Computed values

r2SCAN+rVV10 with HSE06 band edges run on 2D heterostructure BN/ZrNBr finished: ΔEc (BN relative to ZrNBr) = 3.39 eV
r²SCAN run on NbZn3 on top of β-Ga2O3(100) finished: interfacial energy γ = 1.49 J/m2